| crystal | space group | case | method | remark | result |
|---|---|---|---|---|---|
| lanarkite (Pb2O(SO4)) | - | positive charge carriers (holes) | r²SCAN+SOC | - | Seebeck coefficient α for a doping density of 1e+18/cm³ at 900 K 809 μV K⁻¹; Seebeck coefficient α for a doping density of 1e+19/cm³ at 900 K 611 μV K⁻¹; Seebeck coefficient α for a doping density of 1e+20/cm³ at 900 K 413 μV K⁻¹; Seebeck coefficient α for a doping density of 1e+21/cm³ at 900 K 215 μV K⁻¹ |
| Sr2GeO4 | Pna21, #33 | O vacancy, at (0.25, 0.51, 0.36), Wyckoff 4a | r²SCAN with HSE06 band edges | further charges may be stable | (+2/0) transition level above the valence band 2.92 eV; (+2/0) transition level below the conduction band 2.55 eV |
| Y5BiP4 | R-3m | - | r2SCAN meta-GGA | - | bulk elastic modulus 83 GPa |
| La(CN2)Cl | P21/m, #11 | Si-on-N substitution, 2e Wyckoff site, (x, y, z) = (0.57, 0.25, 0.84) | r²SCAN with HSE06 band edges | - | zero-phonon line energy E_ZPL for capture of a hole by the defect with charge -1 2.59 eV; E_rel (h⁺ capture at q = -1) 0.59 eV; average phonon energy for hole capture in charge state -1 96 meV; classical NMP hole-capture barrier (initial charge state -1) 1.69 eV; PL peak position for radiative hole capture by the -1 charge state 2.00 eV; 300 K emission peak width (FWHM) for capture of a VBM hole by the -1 charge state 0.58 eV |
| K2UO4 | I4/mmm, #139 | - | TASK | doubtful | hole eff. mass (directional harmonic avg.) 3.949 mₑ |
| MgTe | P63/mmc, #194 | - | r²SCAN+rVV10 | - | Pugh's ratio B/G 1.75; compressional wave velocity 4.34 km s⁻¹; transverse elastic wave velocity vt 2.47 km s⁻¹; average elastic wave velocity vm 2.75 km s⁻¹; Debye temperature 276 K; minimum lattice thermal conductivity 0.59 W m⁻¹ K⁻¹ |
| SrCaGe2Se4 | P2/m | - | r2SCAN meta-GGA | without LO-TO splitting | highest phonon wavenumber at q = 0 (without LO–TO splitting) 206 cm-1 |
| CuAu4Al2 | R-3m, #166 | - | r2SCAN meta-GGA | - | worst-axis resistivity scaling figure of merit ρ0 × λ 20.4 ×10⁻¹⁶ Ω m² |
| Ti10CrSb5 | I422, #97 | - | r2SCAN meta-GGA | - | Cr spin moment magnitude (with SOC) 2.58 μB |
| Rb2NaTaSe4 | Fddd, #70 | - | r²SCAN+rVV10 | - | shortest Ta–Se bond length 2.40 Å; shortest Na–Se bond length 2.75 Å; shortest Rb–Se bond length 3.61 Å |
| Rb3U2TiS6 | C2/m, #12 | - | r²SCAN+rVV10 | - | site-resolved magnetic moment (U) 2.33 μB; site-resolved magnetic moment (Ti) 1.24 μB |
| Hf3RhCu2Al3 | P-62m, #189 | - | r2SCAN meta-GGA | - | principal component of the electric field gradient at the hafnium site -14.9 ×10²¹ V/m²; asymmetry parameter of the electric field gradient at Hf 0.01; size of the Hf NMR quadrupolar coupling CQ 1212 MHz; highest NQR transition frequency for Hf 260 MHz; principal component of the electric field gradient at the rhodium site -5.49 ×10²¹ V/m²; asymmetry parameter of the electric field gradient at Rh 0.00 |